## tetragonal PdPtSi$_2$ (space group P4mm), +1% [100] uniaxial strain
HSE03 results
electronic DOS in a window of about ±0.2 eV centered on the Fermi energy: 0.149 states/eV per atom
energy difference ΔE with respect to the unstrained lattice: 0.106 meV/atom
uniaxial stress (tension positive): 0.446 GPa

## Fm$\bar{3}$m NdSe(100)/R$\bar{3}$m SrNiF$_6$(11$\bar{2}$0) interface
r2SCAN+rVV10 with HSE06 band edges results
remark: this method failed a lab check: a barrier's change between two metals on one substrate; 4f levels left out
n-type SBH: 0.491 eV
p-type SBH: 3.34 eV

## tetragonal Mn$_4$RhAu$_3$ (space group I4/mmm)
AM05 results
remark: not the ground state
net magnetization: 2.07 μB per atom

## monoclinic Li$_4$ScCrO$_6$ (space group C2)
r2SCAN+U results
electron band mass: 4.30 mₑ

## β-Ga$_2$O$_3$, Sn$_\text{Ga}$–N$_\text{O}$ complex
HSE results
remark: shallow levels aren't counted
most positive stable net charge: 2 e
minimum stable defect charge q: 0 e

## triclinic BaSi$_7$P$_{10}$ (space group P1), Si$_\text{i}$
HSE results
remark: further charges may be stable
double donor level (2+/+) above E$_v$: 1.27 eV
double donor level (2+/+) below E$_c$: 0.11 eV
donor level (+/0) above E$_v$: 1.35 eV
donor level (+/0) below E$_c$: 0.03 eV

## YIrAl4Ge2 (space group R-3m)
r²SCAN results
bulk modulus K: 99 GPa

## LiGaSe2 (space group I-42d)
rSCAN results
hole eff. mass (directional harmonic avg.): 0.485 mₑ

## F$\bar{4}$3m BeS(110) with an I$\bar{4}$ Ni$_3$P(110) overlayer
r2SCAN+rVV10 results
remark: this method failed a lab check: work of separation
work of separation per unit area: 0.80 J m-2

## tetragonal FePd$_9$Sn$_2$ (space group P4/mmm), Mössbauer signal from 119Sn nuclei
r²SCAN results
Sn IS vs. CaSnO$_3$ or SnO$_2$: 1.66 mm/s
quadrupolar splitting for Sn: 0.02 mm/s
electric field gradient (EFG) V$_{zz}$ at tin nuclei: -0.192 ×10²¹ V/m²
quadrupole asymmetry parameter for tin: 0.00

## PbMgZn2Se2Te2 (space group Cm), on the lattice of PbZn2CdSe2Te2
AM05 results
theoretical minimum direct band gap: 1.498 eV

## triclinic V$_2$OF$_5$ (space group P1)
r2SCAN+U results
d$_{NN}$(V–O): 1.64 Å
d$_{NN}$(V–F): 1.91 Å